{"formula": "FNi", "sg": "P4_2/mmc, no. 131", "xc": "r2SCAN+U", "total spin moment [μB per formula unit]": 0.00}
{"formula": "Rb2CaH4", "sg": "I4/mmm", "xc": "r2SCAN+rVV10", "total spin moment [μB per formula unit]": 0.00}